r2SCAN+U+rVV10 run on monoclinic RbNaMnI4 (P21/m, #11) finished: volume of the conventional unit cell = 559.6 Å³, number of atoms in the cell = 14, volume per atom = 39.97 Å³
HSE06 run on trigonal AgBr (P-3m1, #164) finished: unit cell volume (10 atoms) = 299.1 Å³
Stillinger-Weber (force field) run on Cd5S3Se2 (R3m) finished: volume of the conventional unit cell (hexagonal axes) = 778.4 Å³, number of atoms in the cell = 30, volume per atom = 25.95 Å³
r2SCAN+rVV10 run on tetragonal BeGa2Te4 (I-4, #82) finished: unit-cell volume = 396.5 Å³, number of atoms in the cell = 14
PET-OMAD-S (machine-learned potential) run on Ge3Si6C (R3m) finished: cell volume (hexagonal axes, Z = 3) = 559.4 Å³
r2SCAN+rVV10 run on Fr2Ni3Te4 (Fmmm) finished: conventional cell volume (Z = 4) = 1135 Å³
HSE06 run on L-SbOF finished: volume of the conventional unit cell (12 atoms) = 215.5 Å³
r2SCAN+D3(BJ) run on trigonal ordered MoS1.25Se0.75 (P3m1, #156) finished: cell volume = 225.7 Å³, number of atoms in the cell = 12